Q: What does MACE-MPA-0+D3(BJ) (machine-learned potential) give for W2MoS3Se3 [No. 8]?
A: The unit cell volume is 342.3 Å³ and the number of atoms in the cell is 18.

Q: What does PBEsol give for Na2PdCl4 [No. 83]?
A: The unit cell volume is 166.1 Å³ and the number of atoms in the cell is 7.

Task: estimate the r²SCAN result for ScAg3Zn4 [No. 123].
Answer: unit cell volume (Z = 1) 129.6 Å³

Q: What does r2SCAN+rVV10 give for HfAsTe [No. 71]?
A: The unit cell volume is 266.4 Å³, the number of atoms in the cell is 12 and the volume per atom is 22.20 Å³.

Task: estimate the SevenNet-0 (machine-learned potential) result for alpha-Ta.
Answer: cell volume 36.61 Å³ and number of atoms in the cell 2

Task: estimate the PBE result for ZnCd4SSe2Te2 [No. 8].
Answer: volume of the conventional unit cell 599.0 Å³ and number of formula units Z 2

Q: What does r²SCAN give for BaYAlO4 [No. 74]?
A: The conventional cell volume (Z = 4) is 409.9 Å³.

Q: What does MACE-MPA-0 (machine-learned potential) give for Co2Ni5RuGe2Si6 [No. 1]?
A: The unit-cell volume (16 atoms) is 188.4 Å³ and the volume per atom is 11.77 Å³.

Task: estimate the GFN1-xTB (tight binding) result for In4NPAs2 [No. 25].
Answer: unit-cell volume (Z = 1) 193.0 Å³

Task: estimate the r2SCAN+rVV10 result for HfTi2GeO8 [No. 6].
Answer: cell volume 205.6 Å³ and number of atoms in the cell 12

Q: What does TM give for Zr2HgSn [No. 123]?
A: The conventional cell volume is 84.74 Å³, the number of atoms in the cell is 4 and the volume per atom is 21.19 Å³.

Task: estimate the PBEsol result for half-Heusler TiNiSn [F-43m].
Answer: unit cell volume 202.1 Å³ and number of atoms in the cell 12